Computed values

Calculations on In7Ga2Sn2 (C2/m) with r²SCAN yield a C_abs/V of a small sphere in water (400–700 nm) of 4.1 μm²/μm³ and a C_abs/V of a small sphere in water (700–1350 nm) of 1.0 μm²/μm³.
With r²SCAN, we obtain for ZrAl2Si (I-4m2) a C_abs/V of a small sphere in water (400–700 nm) of 6.5 μm²/μm³ and a C_abs/V of a small sphere in water (700–1350 nm) of 2.9 μm²/μm³.
With r²SCAN, we obtain for Ti2Rh3 (I4/mmm) a C_abs/V of a small sphere in water (400–700 nm) of 8.4 μm²/μm³ and a C_abs/V of a small sphere in water (700–1350 nm) of 5.1 μm²/μm³.
Calculations on SrAg₂AlSi (Imm2) with r²SCAN yield a C_abs/V of a small sphere in water (400–700 nm) of 14 μm²/μm³ and a C_abs/V of a small sphere in water (700–1350 nm) of 7.7 μm²/μm³.
Calculations on TiIr₂ (Cmmm) with r²SCAN yield a C_abs/V of a small sphere in water (400–700 nm) of 6.7 μm²/μm³ and a C_abs/V of a small sphere in water (700–1350 nm) of 4.0 μm²/μm³.
Calculations on NaCl-type dysprosium monoantimonide with r2SCAN+rVV10 yield a C_abs/V of a small sphere in water (400–700 nm) of 12 μm²/μm³ and a C_abs/V of a small sphere in water (700–1350 nm) of 5.1 μm²/μm³.
With r²SCAN, we obtain for Sc₂InSn₃ (I4₁/amd) a C_abs/V of a small sphere in water (400–700 nm) of 13 μm²/μm³ and a C_abs/V of a small sphere in water (700–1350 nm) of 4.2 μm²/μm³.
Calculations on La2Pt4CuSn3 (P-4m2) with r²SCAN yield a C_abs/V of a small sphere in water (400–700 nm) of 21 μm²/μm³ and a C_abs/V of a small sphere in water (700–1350 nm) of 7.3 μm²/μm³.
Calculations on L21 Ru₂MnSn with r²SCAN yield a C_abs/V of a small sphere in water (400–700 nm) of 11 μm²/μm³ and a C_abs/V of a small sphere in water (700–1350 nm) of 4.9 μm²/μm³.
With r²SCAN, we obtain for Hf4CN2 (C2/m) a C_abs/V of a small sphere in water (400–700 nm) of 17 μm²/μm³ and a C_abs/V of a small sphere in water (700–1350 nm) of 6.7 μm²/μm³.
Calculations on ScBi₂ (I4/mmm) with r2SCAN+rVV10 yield a C_abs/V of a small sphere in water (400–700 nm) of 17 μm²/μm³ and a C_abs/V of a small sphere in water (700–1350 nm) of 4.5 μm²/μm³.
With r²SCAN, we obtain for HfNb2Zn6 (R-3m) a C_abs/V of a small sphere in water (400–700 nm) of 15 μm²/μm³ and a C_abs/V of a small sphere in water (700–1350 nm) of 4.7 μm²/μm³.
With r²SCAN, we obtain for CaLa2InC (P4/mmm) a C_abs/V of a small sphere in water (400–700 nm) of 19 μm²/μm³ and a C_abs/V of a small sphere in water (700–1350 nm) of 8.8 μm²/μm³.
With r²SCAN, we obtain for Sc₄CCl₅ (C2/m) a C_abs/V of a small sphere in water (400–700 nm) of 21 μm²/μm³ and a C_abs/V of a small sphere in water (700–1350 nm) of 11 μm²/μm³.
With r²SCAN, we obtain for Ti4InSbN2 (P-6m2) a C_abs/V of a small sphere in water (400–700 nm) of 17 μm²/μm³ and a C_abs/V of a small sphere in water (700–1350 nm) of 4.8 μm²/μm³.
With r²SCAN, we obtain for Ca3Ni2In7 (Cmmm) a C_abs/V of a small sphere in water (400–700 nm) of 21 μm²/μm³ and a C_abs/V of a small sphere in water (700–1350 nm) of 3.9 μm²/μm³.